Simulation summary

Compound  Space group  Method  Remark  Dissociation barrier of adsorbed NH₃ (r2SCAN) [eV]  r²SCAN co-adsorption energy of adjacent NH₃ fragments [eV]  r2SCAN transition-state energy for NH₃ dissociation [eV]
ScSnO (001) surface  P4/nmm  r²SCAN  on the Sc side of (001), next to Sc  0.76  -2.00  -0.418